- HfIr [#65]: rMS-RPBEl unit cell volume (Z = 4) 136.9 Å³, volume per atom 17.11 Å³
- KScTe₂ [#227]: r2SCAN+rVV10 volume of the unit cell (Z = 16) 2028 Å³
- B2 IrAl [#221]: r²SCAN unit cell volume (2 atoms) 26.84 Å³, volume per atom 13.42 Å³
- Sn8Si7C [R3m]: GFN1-xTB (tight binding) volume of the conventional unit cell (hexagonal axes) 1207 Å³, number of atoms in the cell 48
- LuSb3O9 [P21/m]: r2SCAN+rVV10 cell volume V 311.0 Å³, number of formula units Z 2, volume per atom 11.96 Å³
- TiGeO4 [Cmmm]: PET-MAD-S 1.6 (machine-learned potential) conventional cell volume (Z = 2) 118.6 Å³, volume per atom 9.883 Å³
- Zr₅Sn₃B [#193]: r2SCAN+rVV10 conventional cell volume 365.6 Å³, number of atoms in the cell 18, volume per atom 20.31 Å³
- Hf₂VZn [#123]: r²SCAN cell volume (Z = 1) 73.20 Å³
- MnFe₃Ni₆ [#11]: MEAM (force field) cell volume V 228.8 Å³, number of formula units Z 2, volume per atom 11.44 Å³
- UBi₂O₆ [#164]: MACE-MPA-0 (machine-learned potential) cell volume V (9 atoms) 128.6 Å³
- Ga₂Al₂PSb₂As [#5]: r²SCAN cell volume V 401.3 Å³, number of atoms in the cell 16
- YScSbAsO₈ [#119]: PBEsol unit cell volume (24 atoms) 311.1 Å³
- La2Ni [Pnma]: PBEsol volume of the unit cell (Z = 4) 303.1 Å³
- BiI3-type VBr₃: r2SCAN+rVV10 cell volume (hexagonal axes) 655.2 Å³, number of formula units Z 6
- AgCuClBr [#156]: PBEsol unit-cell volume (Z = 1) 94.07 Å³
- InPOTeSe₂ [#1]: HSE06 unit-cell volume 172.8 Å³, number of formula units Z 1